r2SCAN with HSE06 band edges run on As5Co5Ta4 (I-4, #82), N incorporated on the As sublattice (N_{As}), at (0.09, 0.21, 0.75), Wyckoff 8g, synthesis conditions most conducive to this defect finished: defect formation energy at the valence band maximum (q = -4) = 11.74 eV
r²SCAN run on AsPSiZn (Cc, #9), calculated at 600 K finished: lattice thermal conductivity κ_L of an individual 100 nm crystallite along the a axis = 4.5 W/m·K, lattice thermal conductivity κ_L of an individual 100 nm crystallite along the b axis = 4.2 W/m·K, κ_L ∥ c (within one 100 nm grain) = 4.5 W/m·K
r2SCAN+rVV10 run on CdCl6CsRu (C2, #5) finished: ΔE_f = -1.36 eV per atom
r²SCAN run on Tl2AgScF6 (Fm-3m) finished: E above hull = 7 meV atom⁻¹, cohesive energy of the solid = 4.36 eV per atom, density = 6.58 g cm⁻³, formation energy E_f calculated with spin–orbit coupling (SOC) = -2.680 eV per atom
PBEsol+DMFT run on CoCr5 (Cmmm, #65) finished: largest long-lived d-shell local moment in the paramagnetic state = 0.851 μ_B, instantaneous d-shell moment (maximum over sites) = 2.056 μ_B, quasiparticle mass enhancement = 2.024
r²SCAN run on LuY17Bi6O36 (P1), (001) surface finished: surface energy γ = 0.95 J/m^2
r2SCAN with HSE06's shift run on amorphous Ga0.06As0.36Te0.58 (remark: a learned potential made the glass) finished: refractive index (1550 nm) = 4.310
r²SCAN run on Ca3GaPt8 (R3m, #160) finished: electronic density of states N(E_F) with SO coupling = 0.44 per eV per atom
TPSSh run on Br6PRb (C2/m, #12), biaxially strained by +1.5% in the (001) plane finished: calculated lowest direct band-gap energy E_dir = 1.532 eV
r²SCAN run on ordered Hg0.5Zn0.5Se (I-42d, #122) finished: LTC in the direction of easiest heat flow at 300 K from the phonon Boltzmann equation at the r2SCAN level = 1.15 W/m·K
r2SCAN+SOC run on ZnO (P63mc) (remark: The undoped crystal's own electrons and holes change the coefficient by 10 μV/K or more up to 10¹⁸ per cm³ at 900 K, and the second set's often at heavier doping and lower temperature too. Those values hang on the gap, and on giving electrons and holes the same relaxation time. r2SCAN usually makes a gap too narrow) finished: σ/τ (undoped, 600 K) = 0.00011 ×10¹⁸ per Ω m s, σ/τ (undoped, 900 K) = 0.0081 ×10¹⁸ per Ω m s
r²SCAN run on pyrite-type CdS2 (Pa-3, #205) finished: calculated band gap = 1.59 eV